Computed values

| formula | symmetry | theory | result |
|---|---|---|---|
| orthorhombic Zn₂HgSbI₃ | Pmm2 | r2SCAN+rVV10 | cell volume (Z = 1) 247.9 Å³; volume per atom 35.41 Å³ |
| monoclinic SiPN₃ | Cc | r2SCAN | unit cell volume 224.4 Å³; number of atoms in the cell 20 |
| tetragonal Sc₄LiGeTe₄ | I4/m | r2SCAN+rVV10 | cell volume (Z = 2) 492.8 Å³; volume per atom 24.64 Å³ |
| orthorhombic NbPtGe (niobium platinum germanide) | Pnma | PET-OMat-S (machine-learned potential) | cell volume V 195.7 Å³; number of formula units Z 4 |
| monoclinic AgCsAsCl₆ | C2 | PBEsol | cell volume 586.0 Å³; number of formula units Z 2; volume per atom 32.56 Å³ |
| tetragonal Si | I-42d | r2SCAN | volume of the conventional unit cell 215.3 Å³; number of atoms in the cell 12 |
| tetragonal Cu₂AuPS₄ | I-42m | HSE06 | conventional cell volume 297.7 Å³; number of atoms in the cell 16 |
| hexagonal Fe₃VS₄ (iron vanadium sulfide) | P6₃mc | r2SCAN+rVV10 | conventional cell volume (Z = 2) 236.0 Å³; volume per atom 14.75 Å³ |
| hexagonal Zr₂Se (zirconium selenide) | P6₃/mmc | LDA | conventional cell volume (6 atoms) 123.6 Å³; volume per atom 20.60 Å³ |
| monoclinic TaNbW₂C₂ (tantalum niobium tungsten carbide) | Pm | SevenNet-0 (machine-learned potential) | unit cell volume (6 atoms) 80.41 Å³ |
| tetragonal Nb₅Se₄ (niobium selenide) | I4/m | PBEsol | cell volume V 330.7 Å³; number of formula units Z 2 |
| tetragonal FeSrSO₂ | P4/mmm | PET-OMat-S (machine-learned potential) | conventional cell volume (5 atoms) 77.46 Å³ |
| tetragonal Hf₃ZrSn₂ intermetallic | P-4m2 | r2SCAN | conventional cell volume 134.9 Å³; number of formula units Z 1 |
| GeSi3O8 | P3 | SevenNet-0+D3(BJ) (machine-learned potential) | unit-cell volume 193.3 Å³; number of formula units Z 1 |
| cubic Ca₃Ir₄Ge₄ (calcium iridium germanide) | I-43m | PBEsol | cell volume V 431.6 Å³; number of formula units Z 2 |
| Y2Zr6O15 | Amm2 | r2SCAN | unit cell volume (46 atoms) 553.4 Å³ |
| fcc Ru | - | r2SCAN | cell volume (4 atoms) 54.48 Å³ |
| rhombohedral Sc₄Pt₂CuAu intermetallic | R-3m | r2SCAN | unit-cell volume (hexagonal axes, Z = 3) 430.6 Å³ |
| Al2PSb | R3m | HSE06 | unit cell volume (hexagonal axes, 24 atoms) 592.4 Å³ |
| orthorhombic BaIn₂ intermetallic | Imma | r2SCAN | unit cell volume 391.2 Å³; number of atoms in the cell 12 |
| tetragonal Y₅AuIn₄ intermetallic | P4/mmm | r2SCAN | volume of the conventional unit cell 258.3 Å³; number of formula units Z 1 |
| hexagonal ZnAgRhY₃Mg₃ | P-6 | PBEsol | cell volume V (9 atoms) 194.9 Å³; volume per atom 21.66 Å³ |
| tetragonal HfMn₂P₂ (hafnium manganese phosphide) | I4/mmm | rSCAN | unit cell volume (10 atoms) 128.2 Å³; volume per atom 12.82 Å³ |
| fluorite-type In₂Pt | - | PBEsol | unit cell volume (12 atoms) 258.6 Å³ |